crystal  symmetry  method  result
V3SnSe8  P-3m1  BEEF-vdW  unit cell volume 289.5 Å³; number of formula units Z 1
ScAg2GaS4  I-4  DFT (LDA)  unit cell volume (Z = 2) 343.1 Å³
ZnHfRuO6  P321  DFT-r2SCAN  unit cell volume 302.9 Å³; number of formula units Z 3; volume per atom 11.22 Å³
2H delafossite CuGaO2  -  MACE-MPA-0 (machine-learned potential)  unit cell volume 91.81 Å³; number of atoms in the cell 8; volume per atom 11.48 Å³
Sr2TiNbO6  P4/mmm  DFT-PBEsol  unit cell volume 124.3 Å³; number of atoms in the cell 10
Ti2CdC MAX phase  -  DFT-PBEsol  unit cell volume (Z = 2) 116.3 Å³
GeSiO4  Pmmm  DFT-PBE  unit cell volume (12 atoms) 106.7 Å³; volume per atom 8.893 Å³
SbO2  Pna21  DFT-PBE  unit cell volume 327.1 Å³; number of atoms in the cell 24
Rb2PtI4Br2  I4/mmm  r2SCAN+rVV10  unit cell volume (Z = 2) 652.7 Å³
Y4Ga5Ge  C2/m  DFT-r2SCAN  unit cell volume (Z = 2) 434.6 Å³
InAl3Sb2As2  Amm2  DFT-PBE  unit cell volume 450.2 Å³; number of atoms in the cell 16
GaRuO4  P21/c  r2SCAN+rVV10  unit cell volume (12 atoms) 123.0 Å³
ZrNI  P4/nmm  r2SCAN+rVV10  unit cell volume 132.2 Å³; number of atoms in the cell 6; volume per atom 22.03 Å³
Cd2SnSiO6  R3  MACE-MPA-0 (machine-learned potential)  unit cell volume (hexagonal axes) 355.0 Å³; number of formula units Z 3
V2O3  R-3m  DFT (LDA)  unit cell volume (hexagonal axes, Z = 3) 259.6 Å³
Nb2Te3O11  P21212  DFT-r2SCAN  unit cell volume (Z = 2) 495.4 Å³; volume per atom 15.48 Å³
Fr2PdH6  Fm-3m  optB86b-vdW  unit cell volume (Z = 4) 736.1 Å³
PtAu  P4/mmm  DFT-PBEsol  unit cell volume (2 atoms) 31.93 Å³; volume per atom 15.96 Å³
β-GaSe  P63/mmc  rVV10  unit cell volume 206.0 Å³; number of atoms in the cell 8; volume per atom 25.75 Å³
Hf2Nb2CN2  Imm2  r2SCAN+SOC  unit cell volume (14 atoms) 179.8 Å³
Ba2Cu6In  P-3m1  HISS  unit cell volume (9 atoms) 191.4 Å³
ScRhPd2  P4/mmm  SevenNet-0 (machine-learned potential)  unit cell volume (Z = 1) 63.67 Å³
ZrSSe  P3m1  PBE+D3(BJ)  unit cell volume 69.27 Å³; number of formula units Z 1
Rh2NiSe6  C2/m  PET-OMat-S (machine-learned potential)  unit cell volume (Z = 2) 346.3 Å³
AgGaAl5  P4/mmm  DFT-r2SCAN  unit cell volume (7 atoms) 122.6 Å³
HfSnO4  P4/mmm  DFT-r2SCAN  unit cell volume (6 atoms) 65.07 Å³
Ta3Fe  Cmcm  DFT-r2SCAN  unit cell volume (16 atoms) 255.5 Å³
Zr3VRu4  Im-3m  HISS  unit cell volume 261.1 Å³; number of atoms in the cell 16; volume per atom 16.32 Å³
Nb2Os3Sn2  R3m  SCAN+rVV10  unit cell volume (hexagonal axes) 366.8 Å³; number of formula units Z 3
Tl2UPuS4  P2/m  r2SCAN+rVV10  unit cell volume 215.4 Å³; number of formula units Z 1
BaRuIrB2  I-4m2  DFT-r2SCAN  unit cell volume 179.8 Å³; number of formula units Z 2; volume per atom 17.98 Å³
LuSI  Pmmn  DFT-HSE06  unit cell volume (Z = 2) 219.3 Å³; volume per atom 36.55 Å³